Calculated properties

Crystal & Space group & Case & Theory & Remark & Result & expt. \\
\hline
trigonal Cs3Cu2MnBr8 & P-3m1 & - & r²SCAN+U+rVV10 & - & energy above hull 49 meV/atom; states at Fermi level 0.39 per eV per atom; unenhanced Sommerfeld coefficient 13.0 mJ/(mol K²); density 4.33 g/cm³ & - \\
monoclinic Ti2Te & C2/m & - & DFT-r2SCAN & - & energy above hull 33 meV/atom; cohesive energy 4.44 eV/atom; states at Fermi level 0.62 per eV per atom; unenhanced Sommerfeld coefficient 4.38 mJ/(mol K²); density 5.97 g/cm³; formation energy with spin-orbit coupling -0.551 eV/atom & - \\
cubic Sc2RhZn & Fm-3m & - & PBEsol+DMFT & - & electronic heat capacity coefficient γ 6.028 mJ/(mol K²) & - \\
Mg4CdSSe4 & Imm2 & - & DFT-PBEsol & - & lowest optical phonon at the zone centre (negative if imaginary) 42.90 cm⁻¹; mean electronic relative permittivity 5.006; mean linear thermal expansion coefficient at 300 K 3.699 10⁻⁶/K; mean Grüneisen parameter at 300 K 0.379; heat capacity at constant pressure at 300 K 230.3 J/(mol K); entropy at 298.15 K 340.9 J/(mol K) & - \\
trigonal La3Ag2In & P-3m1 & - & DFT-r2SCAN & - & energy above hull 16 meV/atom; cohesive energy 3.71 eV/atom; states at Fermi level 0.81 per eV per atom; unenhanced Sommerfeld coefficient 11.40 mJ/(mol K²); density 7.13 g/cm³ & - \\
monoclinic CeRuSn & C2/m & - & DFT-r2SCAN & - & energy above hull 0.0 meV/atom; cohesive energy 5.21 eV/atom; states at Fermi level 0.60 per eV per atom; unenhanced Sommerfeld coefficient 4.26 mJ/(mol K²); density 8.71 g/cm³; formation energy with spin-orbit coupling -0.703 eV/atom & - \\
Fr4RbHg3F12 & Im-3m & - & DFT-r2SCAN & - & vibrational entropy (50 K) 184 J/(mol K); vibrational entropy (100 K) 398 J/(mol K); vibrational entropy (200 K) 684 J/(mol K); vibrational entropy (298 K) 868 J/(mol K); vibrational entropy (600 K) 1206 J/(mol K); vibrational entropy (1000 K) 1460 J/(mol K) & - \\
orthorhombic Sn3S & Pmm2 & - & r²SCAN+rVV10 & - & energy above hull 107 meV/atom; cohesive energy 3.52 eV/atom; states at Fermi level 0.34 per eV per atom; unenhanced Sommerfeld coefficient 3.20 mJ/(mol K²); density 6.08 g/cm³; formation energy with spin-orbit coupling -0.149 eV/atom & - \\
orthorhombic ZrNi2 & Cmcm & - & DFT-r2SCAN & - & energy above hull 17 meV/atom; cohesive energy 5.43 eV/atom; states at Fermi level 0.77 per eV per atom; unenhanced Sommerfeld coefficient 5.46 mJ/(mol K²); density 8.16 g/cm³ & - \\
monoclinic Ba6CuIn2N & C2/m & - & DFT-r2SCAN & - & energy above hull 74 meV/atom; cohesive energy 2.94 eV/atom; states at Fermi level 0.58 per eV per atom; unenhanced Sommerfeld coefficient 13.7 mJ/(mol K²); density 4.80 g/cm³ & - \\
tetragonal BaSc2P2 & I4/mmm & - & r²SCAN+rVV10 & - & energy above hull 91 meV/atom; cohesive energy 4.84 eV/atom; states at Fermi level 0.40 per eV per atom; unenhanced Sommerfeld coefficient 4.70 mJ/(mol K²); density 3.83 g/cm³ & - \\
tetragonal LaMnRuGe2 & I-4m2 & - & DFT-r2SCAN & - & energy above hull 17 meV/atom; cohesive energy 4.92 eV/atom; states at Fermi level 0.33 per eV per atom; unenhanced Sommerfeld coefficient 3.85 mJ/(mol K²); density 7.76 g/cm³ & - \\
trigonal K3Ag2CdBr9 & P-3m1 & - & r²SCAN+rVV10 & - & energy above hull 58 meV/atom; cohesive energy 2.68 eV/atom; states at Fermi level 0.21 per eV per atom; unenhanced Sommerfeld coefficient 7.5 mJ/(mol K²); density 4.20 g/cm³ & - \\
hexagonal LaSiO3F & P-62c & - & DFT-r2SCAN & - & vibrational entropy (50 K) 8.4 J/(mol K); vibrational entropy (100 K) 30.6 J/(mol K); vibrational entropy (200 K) 77.4 J/(mol K); vibrational entropy (298 K) 116.4 J/(mol K); vibrational entropy (600 K) 202.2 J/(mol K); vibrational entropy (1000 K) 273.6 J/(mol K) & - \\
monoclinic Nd2MgIrO6 & P2_1/c & - & DFT-r2SCAN & - & vibrational entropy (50 K) 15 J/(mol K); vibrational entropy (100 K) 53 J/(mol K); vibrational entropy (200 K) 135 J/(mol K); vibrational entropy (298 K) 206 J/(mol K); vibrational entropy (600 K) 359 J/(mol K); vibrational entropy (1000 K) 481 J/(mol K) & - \\
hexagonal NaSrP & P-62m & - & r²SCAN+rVV10 & - & isochoric heat capacity (50 K) 21.0 J/(mol K); isochoric heat capacity (100 K) 48.3 J/(mol K); isochoric heat capacity (200 K) 66.3 J/(mol K); isochoric heat capacity (298 K) 70.8 J/(mol K); isochoric heat capacity (600 K) 73.8 J/(mol K); isochoric heat capacity (1000 K) 74.4 J/(mol K) & - \\
cubic IrCo & Pm-3m & cell parameters taken from IrAl & PBEsol+DMFT & - & electronic heat capacity coefficient γ 33.42 mJ/(mol K²) & - \\
monoclinic La6CoIrSn2 & C2/m & - & DFT-r2SCAN & - & energy above hull 106 meV/atom; cohesive energy 4.78 eV/atom; states at Fermi level 0.62 per eV per atom; unenhanced Sommerfeld coefficient 14.5 mJ/(mol K²); density 6.86 g/cm³; formation energy with spin-orbit coupling -0.582 eV/atom & - \\
orthorhombic ZrFe10Si2 & Immm & - & DFT-r2SCAN & - & energy above hull 37 meV/atom; cohesive energy 4.95 eV/atom; states at Fermi level 0.53 per eV per atom; unenhanced Sommerfeld coefficient 16.4 mJ/(mol K²); density 7.21 g/cm³ & - \\
rhombohedral Ru2CoNi2Al3 & R3m & +1% axial strain in the [1-100] direction & PBEsol+DMFT & - & electronic heat capacity coefficient γ 91.36 mJ/(mol K²) & - \\
rhombohedral GePH & R3m & - & r²SCAN+rVV10, harmonic, at constant volume & relaxed again to a c axis 7% longer than its try's & harmonic heat capacity at 298 K by r2SCAN 52.8 J/(mol K) & - \\
monoclinic CsNaMnSe3 & P2_1/m & - & r²SCAN+rVV10 & - & energy above hull 94 meV/atom; cohesive energy 3.24 eV/atom; states at Fermi level 0.30 per eV per atom; unenhanced Sommerfeld coefficient 4.20 mJ/(mol K²); density 4.34 g/cm³ & - \\
orthorhombic MgZnZrO4 & Imma & - & DFT-r2SCAN & - & isochoric heat capacity (50 K) 16.1 J/(mol K); isochoric heat capacity (100 K) 48.3 J/(mol K); isochoric heat capacity (200 K) 105.0 J/(mol K); isochoric heat capacity (298 K) 135.1 J/(mol K); isochoric heat capacity (600 K) 163.1 J/(mol K); isochoric heat capacity (1000 K) 170.1 J/(mol K) & - \\
BaYMn4P4 & P4/mmm & at 6 GPa & PBEsol+DMFT & - & electronic heat capacity coefficient γ 82.55 mJ/(mol K²) & - \\
tetragonal RuRhPt2 & P4mm & - & DFT-r2SCAN & - & energy above hull 0.0 meV/atom; cohesive energy 5.82 eV/atom; states at Fermi level 0.85 per eV per atom; unenhanced Sommerfeld coefficient 8.00 mJ/(mol K²); density 17.09 g/cm³; formation energy with spin-orbit coupling -0.037 eV/atom & - \\
SrAgAs & P63/mmc & - & DFT-PBEsol & - & lowest optical phonon at the zone centre (negative if imaginary) 52.21 cm⁻¹; mean linear thermal expansion coefficient at 300 K 14.97 10⁻⁶/K; thermal expansion coefficient across the c axis at 300 K 13.58 10⁻⁶/K; thermal expansion coefficient along the c axis at 300 K 17.75 10⁻⁶/K; mean Grüneisen parameter at 300 K 1.405; heat capacity at constant pressure at 300 K 74.07 J/(mol K) & - \\
tetragonal YB4 & P4/mbm & - & DFT-r2SCAN & - & energy above hull 0.0 meV/atom; cohesive energy 6.44 eV/atom; states at Fermi level 0.10 per eV per atom; unenhanced Sommerfeld coefficient 1.15 mJ/(mol K²); density 4.33 g/cm³ & Sommerfeld coefficient = 1.45 mJ/(mol K²) (tetragonal, single crystal, specific heat), density = 4.36 g/cm³ (tetragonal) \\
trigonal Sr2AgIn6 & P-3m1 & - & DFT-r2SCAN & - & energy above hull 44 meV/atom; cohesive energy 2.72 eV/atom; states at Fermi level 0.44 per eV per atom; unenhanced Sommerfeld coefficient 9.27 mJ/(mol K²); density 6.60 g/cm³ & - \\
orthorhombic CuMnCrS4 & Imma & - & DFT-r2SCAN & - & vibrational entropy (50 K) 9.8 J/(mol K); vibrational entropy (100 K) 42.7 J/(mol K); vibrational entropy (200 K) 116.9 J/(mol K); vibrational entropy (298 K) 175.0 J/(mol K); vibrational entropy (600 K) 289.1 J/(mol K); vibrational entropy (1000 K) 376.6 J/(mol K) & - \\
amorphous In0.1667Ga0.1667Zn0.0833O0.5833 & - & - & r²SCAN+rVV10 & a learned potential made the glass & vibrational entropy at 300 K 2.59 k_B per atom; zero-point energy 63.9 meV/atom & - \\
monoclinic MgPd2ZnGa & P2_1/m & - & DFT-r2SCAN & - & energy above hull 40 meV/atom; cohesive energy 3.40 eV/atom; states at Fermi level 0.25 per eV per atom; unenhanced Sommerfeld coefficient 3.00 mJ/(mol K²); density 8.24 g/cm³ & - \\
trigonal Sc3Pt2Zn & P-3m1 & - & DFT-r2SCAN & - & energy above hull 8 meV/atom; cohesive energy 5.19 eV/atom; states at Fermi level 0.55 per eV per atom; unenhanced Sommerfeld coefficient 7.80 mJ/(mol K²); density 9.14 g/cm³; formation energy with spin-orbit coupling -1.022 eV/atom & - \\